DFT results

Na4Tl3CoO8 (sodium thallium cobalt oxide) (No. 166) | r2SCAN shifted to the HSE06 gap | calculated absorption onset energy minus bandgap 0.35 eV | optical absorption edge at 10 μm⁻¹ (direct transitions only) 3.72 eV | optical absorption coefficient for vertical transitions at a wavelength of 589 nm 0.00 per μm | theoretical maximum power conversion efficiency of a 0.5 μm thick solar cell from direct absorption 9.1 %
K4CdO3 (potassium cadmium oxide) (No. 9) | r2SCAN shifted to the HSE06 gap | calculated absorption onset energy minus bandgap 0.22 eV | optical absorption edge at 10 μm⁻¹ (direct transitions only) 3.48 eV | optical absorption coefficient for vertical transitions at a wavelength of 589 nm 0.00 per μm | theoretical maximum power conversion efficiency of a 0.5 μm thick solar cell from direct absorption 10.6 %
HgAs (mercury arsenide) (No. 166) | r2SCAN+rVV10 shifted to the HSE06 gap | calculated absorption onset energy minus bandgap 0.95 eV | optical absorption edge at 10 μm⁻¹ (direct transitions only) 1.69 eV | optical absorption coefficient for vertical transitions at a wavelength of 589 nm 29 per μm | theoretical maximum power conversion efficiency of a 0.5 μm thick solar cell from direct absorption 6.6 %
Ba4SrSn5O15 (barium strontium tin oxide) (No. 166) | r2SCAN shifted to the HSE06 gap | calculated absorption onset energy minus bandgap 0.56 eV | optical absorption edge at 10 μm⁻¹ (direct transitions only) 5.46 eV | optical absorption coefficient for vertical transitions at a wavelength of 589 nm 0.00 per μm | theoretical maximum power conversion efficiency of a 0.5 μm thick solar cell from direct absorption 2.4 %
Rb2AgAmBr6 (rubidium silver americium bromide) (No. 12) | r2SCAN+rVV10 shifted to the HSE06 gap | calculated absorption onset energy minus bandgap 0.07 eV | optical absorption edge at 10 μm⁻¹ (direct transitions only) 2.08 eV | optical absorption coefficient for vertical transitions at a wavelength of 589 nm 13 per μm | theoretical maximum power conversion efficiency of a 0.5 μm thick solar cell from direct absorption 21.6 %
SrCaSn2S4 (strontium calcium tin sulfide) (No. 10) | r2SCAN+rVV10 shifted to the HSE06 gap | calculated absorption onset energy minus bandgap 0.52 eV | optical absorption edge at 10 μm⁻¹ (direct transitions only) 3.08 eV | optical absorption coefficient for vertical transitions at a wavelength of 589 nm 0.61 per μm | theoretical maximum power conversion efficiency of a 0.5 μm thick solar cell from direct absorption 16.5 %
Li3Sm2DyTe6 (C2/m) | r2SCAN+rVV10 shifted to the HSE06 gap (remark: 4f levels left out) | calculated absorption onset energy minus bandgap 1.29 eV | optical absorption edge at 10 μm⁻¹ (direct transitions only) 2.76 eV | optical absorption coefficient for vertical transitions at a wavelength of 589 nm 0.00 per μm | theoretical maximum power conversion efficiency of a 0.5 μm thick solar cell from direct absorption 4.4 %
Sr4BiPt4O11 (strontium bismuth platinum oxide) (No. 2) | r2SCAN shifted to the HSE06 gap | calculated absorption onset energy minus bandgap 0.06 eV | optical absorption edge at 10 μm⁻¹ (direct transitions only) 1.49 eV | optical absorption coefficient for vertical transitions at a wavelength of 589 nm 5.0 per μm | theoretical maximum power conversion efficiency of a 0.5 μm thick solar cell from direct absorption 24.5 %